Computed values

| Compound | Symmetry | Method | max. electronic part of the linear EO coefficient r [pm/V] |
|---|---|---|---|
| As2Se2S | R3m, rhombohedral | r2SCAN and r2SCAN+rVV10 | 3.35 |